First-principles data

crystal, symmetry, functional, result
OTi6, "P-31m, no. 162", hybrid DFT (HSE06), cell volume (Z = 1) 105.3 Å³
CsLa3Se2Te, "P4/nmm, no. 129", r2SCAN+rVV10, unit-cell volume 538.4 Å³; number of formula units Z 2; volume per atom 38.46 Å³
potassium auride oxide, "Pm-3m, no. 221", r2SCAN+rVV10, unit cell volume (Z = 1) 138.8 Å³
BaHf2O6Sr, "P4/mmm, no. 123", PET-OMAD-S (machine-learned potential), conventional cell volume (10 atoms) 140.3 Å³; volume per atom 14.03 Å³
AgBiF4, I41/amd, DFT (r2SCAN), unit cell volume (24 atoms) 363.4 Å³
HfMgN2, "I41/amd, no. 141", LAK, unit cell volume 179.4 Å³; number of formula units Z 4; volume per atom 11.21 Å³
LiZnGeO2(BO3), Pbam, DFT (r2SCAN), unit cell volume 322.2 Å³; number of atoms in the cell 36; volume per atom 8.950 Å³
CrNbO7Y, "P21/c, no. 14", r2SCAN+rVV10, volume of the unit cell 589.6 Å³; number of atoms in the cell 40